Simulation summary

- YWO₄ in C2: r2SCAN+U Y root mean square displacement (1D RMSD) at 298 K 0.065 Å, W root mean square displacement (1D RMSD) at 298 K 0.058 Å, O root mean square displacement (1D RMSD) at 298 K 0.077 Å
- Li2CdGeS4 in Pmn21: r2SCAN meta-GGA Li root mean square displacement (1D RMSD) at 298 K 0.146 Å, Cd root mean square displacement (1D RMSD) at 298 K 0.132 Å, Ge root mean square displacement (1D RMSD) at 298 K 0.101 Å, S root mean square displacement (1D RMSD) at 298 K 0.116 Å
- CaCuN in P4₂/mmc: r2SCAN meta-GGA Ca root mean square displacement (1D RMSD) at 298 K 0.081 Å, Cu root mean square displacement (1D RMSD) at 298 K 0.092 Å, N root mean square displacement (1D RMSD) at 298 K 0.090 Å
- KBe₂(BO₃)F₂ in R32: r2SCAN meta-GGA K root mean square displacement (1D RMSD) at 298 K 0.144 Å, Be root mean square displacement (1D RMSD) at 298 K 0.097 Å, B root mean square displacement (1D RMSD) at 298 K 0.092 Å, O root mean square displacement (1D RMSD) at 298 K 0.110 Å, F root mean square displacement (1D RMSD) at 298 K 0.142 Å
- CuAl₂Cr₃S₈ in R3m: r2SCAN meta-GGA Cu root mean square displacement (1D RMSD) at 298 K 0.096 Å, Al root mean square displacement (1D RMSD) at 298 K 0.081 Å, Cr root mean square displacement (1D RMSD) at 298 K 0.073 Å, S root mean square displacement (1D RMSD) at 298 K 0.076 Å
- jarosite-type RbFe₃(SeO₄)₂(OH)₆: r2SCAN+U Rb root mean square displacement (1D RMSD) at 298 K 0.104 Å, Fe root mean square displacement (1D RMSD) at 298 K 0.083 Å, H root mean square displacement (1D RMSD) at 298 K 0.159 Å, Se root mean square displacement (1D RMSD) at 298 K 0.081 Å, O root mean square displacement (1D RMSD) at 298 K 0.107 Å
- AmI₂ in P2₁/c: r2SCAN+rVV10 Am root mean square displacement (1D RMSD) at 298 K 0.136 Å, I root mean square displacement (1D RMSD) at 298 K 0.144 Å
- CaCu5-type YCu₅: r2SCAN meta-GGA Y root mean square displacement (1D RMSD) at 298 K 0.091 Å, Cu root mean square displacement (1D RMSD) at 298 K 0.086 Å
- Ca₂AsI in R-3m: r2SCAN+rVV10 Ca root mean square displacement (1D RMSD) at 298 K 0.108 Å, As root mean square displacement (1D RMSD) at 298 K 0.100 Å, I root mean square displacement (1D RMSD) at 298 K 0.124 Å
- ZnAsF₅ in C2/c: r2SCAN meta-GGA Zn root mean square displacement (1D RMSD) at 298 K 0.129 Å, As root mean square displacement (1D RMSD) at 298 K 0.129 Å, F root mean square displacement (1D RMSD) at 298 K 0.146 Å
- Li(O2)4 in P2/m: r2SCAN+rVV10 Li root mean square displacement (1D RMSD) at 298 K 0.169 Å, O root mean square displacement (1D RMSD) at 298 K 0.169 Å
- AlPS₄ in P-42c: r2SCAN+rVV10 Al root mean square displacement (1D RMSD) at 298 K 0.140 Å, P root mean square displacement (1D RMSD) at 298 K 0.123 Å, S root mean square displacement (1D RMSD) at 298 K 0.148 Å